Within GGA-PBEsol, SrCuO6I [P312] is found to have a C44 of 40.94 GPa, a maximum site-projected spin moment of 0.916 μ_B, an isotropic Poisson ratio (VRH) of 0.297, a speed of sound (longitudinal, polycrystalline) of 5.471 km s⁻¹, a polycrystalline shear wave velocity of 2.938 km s⁻¹ and a Debye temperature (elastic) of 409.4 K.
Sc2InSe [R-3m] was studied in r²SCAN (remark: metallic, and in good metals electrons carry most of the heat), where its bulk-to-shear modulus ratio equals 1.94, its longitudinal acoustic velocity equals 4.89 km s⁻¹, its transverse sound velocity equals 2.70 km s⁻¹, its average elastic wave velocity vm equals 3.01 km s⁻¹, its Debye temperature equals 318 K and its minimum lattice thermal conductivity equals 0.72 W m-1 K-1.
Within HSE06+SOC, electrons in MgIn2Te4 [I-4] is found to have a Seebeck coefficient S at T = 900 K and doping concentration 1e+18 cm⁻³ of -577 μV/K, a Seebeck coefficient S at T = 900 K and doping concentration 1e+19 cm⁻³ of -387 μV/K, a Seebeck coefficient S at T = 900 K and doping concentration 1e+20 cm⁻³ of -236 μV/K and a Seebeck coefficient S at T = 900 K and doping concentration 1e+21 cm⁻³ of -121 μV/K.
The (11-20) surface of Sr4Zn3F14 [P-62m] (outermost layer 2 F, subsurface 2 F and Sr4F2, from the bulk band edges) was studied in HSE, where its E_vac − E_CBM equals 1.5 eV.
Within r²SCAN, Cu48GaSn15 [Fmm2] is found to have a D_calc of 9.13 g cm⁻³, an energy above the lowest-energy combination of other phases of 29 meV atom⁻¹, a cohesive energy Ec of 3.71 eV/atom and a total DOS at the Fermi energy of 0.26 per eV per atom.
Au_Ni in CoNi2Ga6 [P-3m1] (1 of 8 replaced) was studied in r2SCAN+rVV10 (remark: doubtful), where its substitution energy E_sub equals 0.3 eV.
In5GaAs6 [P31m] was studied in PET-MAD-S 1.6 (machine-learned potential), where its wavenumber of the lowest-lying optical phonon at the Brillouin zone centre (negative if imaginary) equals 48.86 cm⁻¹, its lattice thermal conductivity (κxx + κyy + κzz)/3 at 300 K equals 15.09 W m-1 K-1, its lattice thermal conductivity perpendicular to the c axis at 300 K equals 15.16 W m-1 K-1, its κL,c(300 K) equals 14.94 W m-1 K-1 and its lattice thermal conductivity (κxx + κyy + κzz)/3 at 300 K with one isotope per element equals 15.11 W m-1 K-1.
Within HSE, NiCrO3 [P-1] is found to have a computed energy band gap of 2.0 eV.
U2SO3Cl4 [R3m] was studied in MS2 (remark: doubtful), where its electron effective mass equals 6.59 m_0.
PrPt3In2 [Pnma] was studied in r²SCAN, where its bulk modulus K equals 125 GPa.
The (110) surface of YScPd2 [P4/mmm] (t_film = 7.1 Å) was studied in LDA, where its computed energy band gap equals 0.0 eV.
amorphous (In2O3)0.301(SnO2)0.529(Al2O3)0.169 was studied in r2SCAN+rVV10 (remark: a learned potential made the glass), where its harmonic cV at 500 K equals 0.483 J g⁻¹ K⁻¹ and its harmonic cV at 600 K equals 0.500 J g⁻¹ K⁻¹.
Ba4LaIr3O12 [C2/m] was studied in HSE, where its electronic dielectric constant equals 5.95, its refr. index equals 2.44, its birefringence equals 0.766, its sub-bandgap reflectance equals 0.175 and its electronic polarizability equals 45.6 Å³ per formula unit.
TlThSe2Cl [P2_1/m] was studied in r2SCAN+rVV10, where its per-atom electron population of the occupied Tl(6s) states equals 1.9, its barycentre of the filled part of the Tl 6s band referenced to the valence band edge Ev equals -3.76 eV, its per-atom electron population of the occupied Tl(6p) states equals 0.8, its per-atom electron population of the occupied Th(6d) states equals 2.2, its per-atom electron population of the occupied Th(5f) states equals 0.6 and its barycentre of the filled part of the Th 5f band referenced to the valence band edge Ev equals -1.26 eV.
Within r²SCAN, MgAg6Au [P4/mmm] is found to have a bulk modulus K of 101 GPa.
Within r²SCAN, La3Ga2Ge3 [Cmcm] is found to have a La 5d PDOS at EF (states/eV/La atom) of 0.44, a La 4f PDOS at EF (states/eV/La atom) of 0.065, a Ga 4s PDOS at EF (states/eV/Ga atom) of 0.015, a Ga 4p PDOS at EF (states/eV/Ga atom) of 0.20, a Ge 4s PDOS at EF (states/eV/Ge atom) of 0.006 and a Ge 4p PDOS at EF (states/eV/Ge atom) of 0.15.
F_O in amorphous Hf16.67Si16.67O66.67 (at.%) (arithmetic mean over sites) was studied in r²SCAN (remark: the same calculation in HSE06 failed its lab check; a learned potential made the glass), where its (+/0) defect level above the top of the valence band equals 4.19 eV, its (0/−) defect level above the top of the valence band equals 3.74 eV and its (+/−) defect level above the top of the valence band equals 3.97 eV.
Within r²SCAN, Li8PbO6 [R-3] is found to have an E_above_hull of 0.0 meV atom⁻¹, a cohesive energy Ec of 4.01 eV/atom, a D_calc of 4.33 g cm⁻³ and an energy of formation including the spin-orbit interaction of -1.830 eV/atom.
MgPtNiIn [F-43m] (under an applied pressure of 8 GPa) was studied in r²SCAN, where its cell volume per atom equals 15 A^3/atom.
Within HSEsol, NiBi2 [C2/m] (under an applied pressure of 1 GPa) is found to have a cell volume per atom of 22 A^3/atom.
BaZn3ScGaO7 [P6_3mc] was studied in r²SCAN, where its per-atom electron population of the occupied Ba(5p) states equals 5.9, its barycentre of the filled part of the Ba 5p band referenced to the valence band edge Ev equals -11.53 eV, its per-atom electron population of the occupied Zn(3d) states equals 9.9, its barycentre of the filled part of the Zn 3d band referenced to the valence band edge Ev equals -4.44 eV, its per-atom electron population of the occupied Sc(3d) states equals 1.2 and its barycentre of the filled part of the Sc 3d band referenced to the valence band edge Ev equals -2.69 eV.
Within r²SCAN, monoclinic Y2MoO6 (temperature: 300) is found to have a κL along the highest-κ direction at 300 K (r2SCAN, BTE) of 3.69 W m-1 K-1, a r2SCAN-BTE orientationally averaged lattice thermal conductivity at 300 K in the isotopically pure limit of 3.04 W m-1 K-1, a proportion of heat-carrying phonon scattering due to four-phonon interactions in an r2SCAN BTE calculation at 300 K of 6.0 %, a phonon MFP at 50% of cumulative κL at 300 K from the Boltzmann transport equation with r2SCAN of 19.4 nm, a r2SCAN phonon thermal conductivity in the a direction at 300 K from Boltzmann transport theory of 3.34 W m-1 K-1 and a b-axis lattice thermal conductivity at 300 K from the Boltzmann transport equation with r2SCAN of 2.60 W m-1 K-1.
Within r²SCAN, SrPtIn2 [Cmcm] is found to have a reflectance at 450 nm of 54 %, a reflectance at 550 nm of 48 %, a reflectance at 633 nm of 52 % and a reflectance at 650 nm of 53 %.
the orthorhombic ScAlN2(010) [wurtzite (10-10)]/tetragonal K2PdCl4(111) interface was studied in r2SCAN+rVV10 with HSE06 band edges, where its valence band lineup (ScAlN2 measured from K2PdCl4) equals 1.96 eV and its conduction band lineup (ScAlN2 measured from K2PdCl4) equals 3.12 eV.
C4H9Cl2F3O3PSSb [P2_1/c] was studied in r2SCAN+D3(BJ), where its directionally averaged hole effective mass (harmonic mean) equals 3.265 m_0.
Within r2SCAN+rVV10, Cs2Ni15Ir3In16Sb4 [R3m] is found to have a cell volume per atom of 20 A^3/atom.
NbPd6Au5 [Cmmm] was studied in r²SCAN, where its per-atom electron population of the occupied Nb(4d) states equals 3.9, its barycentre of the filled part of the Nb 4d band referenced to the Fermi energy equals -3.44 eV, its per-atom electron population of the occupied Pd(4d) states equals 9.3, its barycentre of the filled part of the Pd 4d band referenced to the Fermi energy equals -2.76 eV, its per-atom electron population of the occupied Au(5d) states equals 9.7 and its barycentre of the filled part of the Au 5d band referenced to the Fermi energy equals -4.37 eV.
Within r2SCAN+rVV10, Cs2Hg2CrBr4 [I4/mmm] is found to have an electron effective mass of 5.70 m_0.
Within r²SCAN, TaCo5 [Cmmm] is found to have a stiffness matrix element C11 of 313 GPa, a stiffness matrix element C12 of 176 GPa, a stiffness matrix element C13 of 214 GPa, a stiffness matrix element C22 of 312 GPa, a stiffness matrix element C23 of 174 GPa and a stiffness matrix element C33 of 304 GPa.
The (110) surface of GdCu [Pm-3m] (12.2 Å film) was studied in HSE, where its computed energy band gap equals 0.0 eV.
Within linear response in r2SCAN, LiMg6 [R-3] is found to have an electron-phonon mass enhancement parameter λ of 0.31.
Within r²SCAN, VCoIr2 [P4/mmm] is found to have a magnitude of e²qQ/h at the Co site of 32.4 MHz and a highest ν_NQR(Co) of 6.94 MHz.